Calculated properties

compound & symmetry & system & functional & result \\
\hline
Sr$_2$ZnGeN & P$\bar{1}$ & neutral Va$_{\mathrm{Ge}}$, supercell of 30 atoms & HSE12s & near-Fermi-level density of states (DOS, window half-width ≈ 0.4 eV) 0.107 states/eV per atom \\
SnTe$_2$ (tin telluride) & P6$_3$mc & Al$_{\mathrm{Sn}}$, 1 out of 8 & HSE06+D3(BJ) & near-Fermi-level density of states (DOS, window half-width ≈ 0.4 eV) 0.328 states/eV per atom \\
CrIr$_2$Ni$_9$ intermetallic & P4/mmm & - & optB88-vdW & near-Fermi-level density of states (DOS, window half-width ≈ 0.4 eV) 1.682 states/eV per atom; spin polarization near the Fermi level 13.58 %; largest single-site spin moment (m$_{max}$) 2.267 μ_B \\
RuIrO$_4$ (ruthenium iridium oxide) & I4$_1$md & - & r2SCAN meta-GGA & near-Fermi-level density of states (DOS, window half-width ≈ 0.4 eV) 0.457 states/eV per atom \\
Ag3AsO4 & P-43n & Na substituting for As, 1 in 4 & r2SCAN meta-GGA & near-Fermi-level density of states (DOS, window half-width ≈ 0.4 eV) 0.415 states/eV per atom \\
TaTcIrAl intermetallic & P$\bar{4}$3m & - & optB88-vdW & near-Fermi-level density of states (DOS, window half-width ≈ 0.4 eV) 0.263 states/eV per atom \\
NbPt$_2$ intermetallic & Immm & - & DFT-LDA & near-Fermi-level density of states (DOS, window half-width ≈ 0.4 eV) 0.564 states/eV per atom \\
TaW2Mo2 & R-3m & Ti substituting for W, 1 in 14 & r2SCAN+D3(BJ)-ATM & near-Fermi-level density of states (DOS, window half-width ≈ 0.4 eV) 0.428 states/eV per atom \\